First-principles data

Q: What does BLYP give for rhombohedral NbNaO3 [R3c, #161]?
A: The cell volume V (hexagonal axes, 30 atoms) is 382.7 Å³.

Task: estimate the PBE result for alpha-MoSi2.
Answer: cell volume V 81.51 Å³, number of atoms in the cell 6 and volume per atom 13.58 Å³

Q: What does SevenNet-l3i5 (machine-learned potential) give for tetragonal intermetallic NbVW [I4mm, #107]?
A: The cell volume V (Z = 2) is 94.88 Å³.

Task: estimate the r2SCAN result for Ba3Sc2O5F2 [I4/mmm].
Answer: cell volume V 382.1 Å³ and number of formula units Z 2

Task: estimate the PET-OMat-S (machine-learned potential) result for polar corundum FeGaO3 (remark: not the ground state).
Answer: cell volume V (hexagonal axes) 310.6 Å³ and number of formula units Z 6

Task: estimate the MACE-MPA-0 (machine-learned potential) result for antifluorite Na2O.
Answer: cell volume V (12 atoms) 174.7 Å³

Task: estimate the MACE-MPA-0 (machine-learned potential) result for B20 MnSi.
Answer: cell volume V 94.12 Å³ and number of formula units Z 4

Q: What does r2SCAN give for rhombohedral Zr16Bi15AsO56 [R-3m, #166]?
A: The cell volume V (hexagonal axes) is 3780 Å³ and the number of atoms in the cell is 264.

Task: estimate the r2SCAN result for In3AlN3P [Cm].
Answer: cell volume V 259.3 Å³ and number of formula units Z 2

Task: estimate the r2SCAN result for MnP-type IrSi [Pnma].
Answer: cell volume V (Z = 4) 113.0 Å³

Task: estimate the optB86b-vdW result for hexagonal HfTa2Nb3N6 (hafnium tantalum niobium nitride) [P-6m2, #187].
Answer: cell volume V 130.3 Å³, number of formula units Z 1 and volume per atom 10.86 Å³

Q: What does PET-OMat-S (machine-learned potential) give for Bi3FeNi2S8 [R-3m]?
A: The cell volume V (hexagonal axes, 42 atoms) is 893.0 Å³ and the volume per atom is 21.26 Å³.

Q: What does PET-OMat-S+D3(BJ) (machine-learned potential) give for cubic Ca4O3 (calcium oxide) [P-43m, #215]?
A: The cell volume V (7 atoms) is 146.6 Å³.

Q: What does r2SCAN give for SrAgAuGe [Pmm2]?
A: The cell volume V (80 atoms) is 1859 Å³.

Q: What does SevenNet-l3i5 (machine-learned potential) give for orthorhombic ZnB2O4 [Cccm, #66]?
A: The cell volume V (Z = 4) is 239.9 Å³.

Q: What does r2SCAN give for tetragonal CaCdHfS4 (calcium cadmium hafnium sulfide) [P4122, #91]?
A: The cell volume V (Z = 4) is 671.4 Å³.

Q: What does r2SCAN give for hexagonal close-packed Al?
A: The cell volume V (2 atoms) is 32.02 Å³.

Task: estimate the r²SCAN+SOC result for monoclinic MgLi2GeSe2S2 [C2, #5].
Answer: cell volume V (16 atoms) 361.6 Å³ and volume per atom 22.60 Å³

Q: What does PBEsol give for tetragonal intermetallic Hf3TiIr2Al16 [I4mm, #107]?
A: The cell volume V is 727.3 Å³ and the number of atoms in the cell is 44.

Q: What does r²SCAN+rVV10 give for Ni3Te5 [C2/m]?
A: The cell volume V is 686.4 Å³ and the number of atoms in the cell is 32.

Task: estimate the PBEsol result for monoclinic InNa3P2O8 [C2/m, #12].
Answer: cell volume V (28 atoms) 334.2 Å³

Q: What does PET-MAD-S 1.6 (machine-learned potential) give for hexagonal intermetallic Au5Cd [P-62m, #189]?
A: The cell volume V (6 atoms) is 109.1 Å³.

Q: What does PBEsol give for orthorhombic Na4KI5 (sodium potassium iodide) [Immm, #71]?
A: The cell volume V is 698.0 Å³ and the number of formula units Z is 2.

Q: What does r2SCAN give for orthorhombic intermetallic La2Ga5Al [Amm2, #38]?
A: The cell volume V is 347.5 Å³, the number of formula units Z is 2 and the volume per atom is 21.72 Å³.

Q: What does PET-MAD-S 1.6 (machine-learned potential) give for rhombohedral Ga2AsTe [R-3m, #166]?
A: The cell volume V (hexagonal axes) is 259.9 Å³, the number of atoms in the cell is 12 and the volume per atom is 21.65 Å³.

Q: What does r²SCAN+D3(BJ) give for triclinic Ga3Tl3SeS2Te3 [P1, #1]?
A: The cell volume V (12 atoms) is 354.5 Å³ and the volume per atom is 29.54 Å³.

Q: What does r2SCAN give for zuktamrurite (FeP2)?
A: The cell volume V (Z = 2) is 75.42 Å³ and the volume per atom is 12.57 Å³.

Q: What does PBEsol give for Bi2Sb2SeSTe4 [Cm]?
A: The cell volume V (20 atoms) is 611.0 Å³.

Q: What does PET-MAD-S 1.6+D3(BJ) (machine-learned potential) give for triclinic C20H20S2 [P-1, #2] (remark: doubtful: it relaxed to a cell whose proportions differ from the given one's by over 8%)?
A: The cell volume V is 397.4 Å³ and the number of atoms in the cell is 42.

Q: What does SCAN give for cubic InTe (indium telluride) [Fm-3m, #225]?
A: The cell volume V is 240.3 Å³ and the number of formula units Z is 4.

Task: estimate the r2SCAN result for V5Co2 [I4/mmm].
Answer: cell volume V 174.9 Å³, number of atoms in the cell 14 and volume per atom 12.49 Å³

Task: estimate the PBE result for rhombohedral TaNbSi2 (tantalum niobium silicide) [R-3m, #166].
Answer: cell volume V (hexagonal axes) 204.7 Å³ and number of formula units Z 3